[PBEsol] Ni3Pb2S2 [R-3m] (remark: doubtful: differences from other cells or methods may come from unequal k-meshes, smearings or other settings): mean linear thermal expansion coefficient at 300 K = 16.79 10⁻⁶/K, thermal expansion coefficient across the c axis at 300 K = 12.69 10⁻⁶/K, thermal expansion coefficient along the c axis at 300 K = 25.00 10⁻⁶/K, mean Grüneisen parameter at 300 K = 1.654, heat capacity at constant pressure at 300 K = 166.25 J/(mol K), entropy at 298.15 K = 256.20 J/(mol K)
[PBEsol] CuAu-ordered GaP0.5As0.5: entropy at 298.15 K = 59.38 J/(mol K)
[PET-OMAD-S (machine-learned potential)] AlCu2Li [Fm-3m, No. 225]: lowest optical phonon at the zone centre (negative if imaginary) = 128.9 cm⁻¹, mean linear thermal expansion coefficient at 300 K = 19.13 10⁻⁶/K, mean Grüneisen parameter at 300 K = 1.755, heat capacity at constant pressure at 300 K = 90.48 J/(mol K), entropy at 298.15 K = 113.16 J/(mol K)
[a learned potential, quasi-harmonic to first order, at constant pressure, on a structure that the potential relaxed and DFT didn't] NiMnO2 [R-3m]: heat capacity at constant pressure at 300 K by a learned potential = 84.0 J/(mol K)
[PET-OMAD-S (machine-learned potential)] BaSrMg4Sb4 [C2/m]: mean linear thermal expansion coefficient at 300 K = 14.64 10⁻⁶/K, mean Grüneisen parameter at 300 K = 1.278, heat capacity at constant pressure at 300 K = 242.6 J/(mol K), entropy at 298.15 K = 389.9 J/(mol K)
[PBEsol] ordered Sc0.5Al0.5N [P4/mmm, No. 123]: entropy at 298.15 K = 31.20 J/(mol K)
[PBEsol] Zn2MgSe3 [I-4m2, No. 119]: lowest optical phonon at the zone centre (negative if imaginary) = 58.11 cm⁻¹, mean electronic relative permittivity = 6.394, mean linear thermal expansion coefficient at 300 K = 6.263 10⁻⁶/K, mean Grüneisen parameter at 300 K = 0.669, heat capacity at constant pressure at 300 K = 141.06 J/(mol K), entropy at 298.15 K = 212.16 J/(mol K)
[a learned potential, harmonic, at constant volume, on a structure that the potential relaxed and DFT didn't] Mn2Ti [R-3m, No. 166]: harmonic heat capacity at 298 K by a learned potential = 68.4 J/(mol K)
[a learned potential, harmonic, at constant volume, on a structure that the potential relaxed and DFT didn't] BiCl3 [P-3]: harmonic heat capacity at 298 K by a learned potential = 94.4 J/(mol K) [expt.: BiCl3 (phase not stated): heat capacity 105 J/(mol K) (298 K)]
[PET-OMAD-S (machine-learned potential)] purple plague (AuAl2) [Fm-3m]: lowest optical phonon at the zone centre (negative if imaginary) = 221.4 cm⁻¹, mean linear thermal expansion coefficient at 300 K = 11.57 10⁻⁶/K, mean Grüneisen parameter at 300 K = 1.677, heat capacity at constant pressure at 300 K = 69.78 J/(mol K), entropy at 298.15 K = 91.17 J/(mol K)
[r2SCAN, harmonic] Tl3NbSe4 [I-43m], element: Tl: ratio of the lowest phonon gap's upper edge to its lower (1 if there is no gap) by r2SCAN = 2.26, zero-point energy by r2SCAN = 18.5 meV per atom, vibrational entropy at 298 K by r2SCAN = 429.6 J/(mol K), mean frequency of Tl's vibrations by r2SCAN = 35 cm⁻¹, mean force constant of Tl by r2SCAN = 20 N/m
[PBEsol, harmonic, at constant volume] Au4Pt [I4/m, No. 87], element: Au: harmonic heat capacity at 298 K by PBEsol = 122.0 J/(mol K)
[PBEsol] KBiS2 [R-3m]: entropy at 298.15 K = 152.08 J/(mol K)
[self-consistent phonons (a learned potential corrected by r2SCAN, on DFT's structure as the potential relaxed it when warm)] Ca3GeO [Pnma, No. 62]: temperature from which it is stable by SCPH in a potential corrected to r2SCAN = 0.0 K, static frequency of the softest mode that doubles the cell at 300 K by SCPH in a potential corrected to r2SCAN = 21 cm⁻¹, static frequency of the lowest optical mode at Γ at 300 K by SCPH in a potential corrected to r2SCAN = 13 cm⁻¹, lowest static frequency in the superlattice at 300 K by SCPH in a potential corrected to r2SCAN = 13 cm⁻¹, vibrational entropy at 300 K by SCPH in a potential corrected to r2SCAN = 150.0 J/(mol K), vibrational free energy at 300 K by SCPH in a potential corrected to r2SCAN = -8.6 meV per atom
[PBEsol, quasi-harmonic to first order, at constant pressure] GdScIr4 [F-43m]: heat capacity at constant pressure at 300 K by PBEsol = 150.0 J/(mol K)
[r2SCAN+rVV10, harmonic, at constant volume] In4Na3Te8 [P422, No. 89], element: Na, at: M: harmonic heat capacity at 298 K by r2SCAN = 366 J/(mol K)
[PBEsol] Sc3ZrN4 [Pm-3m, No. 221]: mean linear thermal expansion coefficient at 300 K = 6.736 10⁻⁶/K, mean Grüneisen parameter at 300 K = 1.682, heat capacity at constant pressure at 300 K = 153.12 J/(mol K), entropy at 298.15 K = 121.60 J/(mol K)
[PET-OMAD-S (machine-learned potential)] Ge5Sn [I-4m2, No. 119]: lowest optical phonon at the zone centre (negative if imaginary) = 53.01 cm⁻¹, mean linear thermal expansion coefficient at 300 K = 6.038 10⁻⁶/K, mean Grüneisen parameter at 300 K = 0.663, heat capacity at constant pressure at 300 K = 141.00 J/(mol K), entropy at 298.15 K = 216.00 J/(mol K)
[harmonic phonons (r2SCAN+U, with PBEsol+U's Born charges)] MnNi3O4 [C2/m, No. 12]: vibrational entropy at 298 K by r2SCAN+U = 156.0 J/(mol K), lowest phonon among the waves that double the cell (negative if imaginary) by r2SCAN+U = 112 cm⁻¹, ratio of the lowest phonon gap's upper edge to its lower (1 if there is no gap) by r2SCAN+U = 1, highest phonon at Γ without the LO shift by r2SCAN+U = 532 cm⁻¹, most imaginary phonon (negative, or 0 if there is none) by r2SCAN+U = 0 cm⁻¹, lowest optical phonon at Γ (negative if imaginary) by r2SCAN+U = 166 cm⁻¹
[PET-OMAD-S (machine-learned potential)] LiBaBi [P63/mmc]: lowest optical phonon at the zone centre (negative if imaginary) = 54.68 cm⁻¹, mean linear thermal expansion coefficient at 300 K = 11.29 10⁻⁶/K, thermal expansion coefficient across the c axis at 300 K = 26.98 10⁻⁶/K, thermal expansion coefficient along the c axis at 300 K = -20.10 10⁻⁶/K, mean Grüneisen parameter at 300 K = 0.732, heat capacity at constant pressure at 300 K = 71.43 J/(mol K)
[PBEsol] delafossite CuAlO2 [R-3m]: lowest optical phonon at the zone centre (negative if imaginary) = 153.4 cm⁻¹, mean linear thermal expansion coefficient at 300 K = 6.627 10⁻⁶/K, thermal expansion coefficient across the c axis at 300 K = 9.179 10⁻⁶/K, thermal expansion coefficient along the c axis at 300 K = 1.522 10⁻⁶/K, mean Grüneisen parameter at 300 K = 1.174, heat capacity at constant pressure at 300 K = 71.28 J/(mol K) [expt.: linear thermal expansion coefficient 4.1 10⁻⁶/K (delafossite, along c), linear thermal expansion coefficient 4.1 10⁻⁶/K (delafossite, along c, 298 to 1273 K)]
[PBEsol, quasi-harmonic to first order, at constant pressure, with the electrons' part, if any] Tm2Cd6Zn [C2/m]: heat capacity at constant pressure at 300 K by PBEsol = 230.4 J/(mol K)
[PBEsol, quasi-harmonic to first order, at constant pressure, with the electrons' part, if any] Ir3Ge7-type trimolybdenum heptaantimonide (Mo3Sb7): heat capacity at constant pressure at 300 K by PBEsol = 248 J/(mol K)
[a learned potential, harmonic, at constant volume, on a structure that the potential relaxed and DFT didn't] ZnCdBa4P4 [Cm, No. 8]: harmonic heat capacity at 298 K by a learned potential = 237 J/(mol K)